Calculations on CsRbPuBr6 (P-31c, No. 163) with r2SCAN+rVV10 yield a total magnetic moment per atom of 0.44 μ_B/atom.
With r2SCAN+rVV10 with HSE06 band edges, we obtain for LaYO3(100) on a LiAlSi(110) substrate a valence band step from LiAlSi to LaYO3 of -3.74 eV and a conduction band step from LiAlSi to LaYO3 of 2.15 eV.